First-principles data

[r2SCAN+rVV10] a-Ge0.36Si0.27Te0.37 (remark: a learned potential made the glass): density d = 4.76 g cm⁻³
[DFT-PBEsol] hexagonal Ag1 K1 Te1 in P-6m2 (remark: doubtful: the gap is so narrow that the bands may be inverted): orientationally averaged effective hole mass (harmonic average) = 0.216 mₑ
[r2SCAN+rVV10] orthorhombic Cs1 Mg1 Se3 Y1 in Cmcm: principal EFG component Vzz at the Cs site = 5.43 ×10²¹ V/m², Cs-site field-gradient asymmetry parameter = 0.02, absolute value of eQV_zz/h at the cesium nucleus = 0.451 MHz, max. NQR freq. (Cs) = 0.097 MHz, principal EFG component Vzz at the Y site = 3.99 ×10²¹ V/m², Y-site field-gradient asymmetry parameter = 0.44
[DFT (r2SCAN)] BiGaO3 in P21/c: density of states effective mass for electrons = 1.6 mₑ, 300 K effective density of conduction-band states NC = 5.3e+19 cm^-3, CB1–CB2 separation = 0.55 eV, effective mass of holes = 2.9 mₑ, m*_DOS,h = 6.2 mₑ, Nv at 300 K = 3.9e+20 cm^-3
[hybrid DFT (HSE06)] monoclinic Ga2 Ir1 Sr2 in C2/m: computed electronic band gap = 0.00 eV
[DFT (r2SCAN)] Li2Ni2Si in R-3m: average interband ε2 from 800 to 2500 nm = 23.9, mean absorption cross section per unit volume of a small sphere in water at wavelengths from 700 to 1350 nm = 6.4 μm² per μm³, mean absorption cross section per unit volume of a small sphere in water at wavelengths from 400 to 700 nm = 24.6 μm² per μm³
[r2SCAN+DMFT at 600 K with a fixed double counting] orthorhombic Ge1 Mg1 Mn1 in Pnma, double counting: fixed, bands: r2scan, kelvin: 600: sensitivity of the electrical resistivity to a factor-of-ten decrease in the assumed scattering rate = 1 %, thermoelectric power factor S²σ of the paramagnetic phase at 600 K from DMFT = 0.3 μW/(cm K²), paramagnetic-state electron thermal conductivity at 600 K from dynamical mean-field theory = 5.2 W/(m K)
[DFT (r2SCAN)] monoclinic Au1 I6 Tl1 in C2/m: computed electronic band gap = 1.13 eV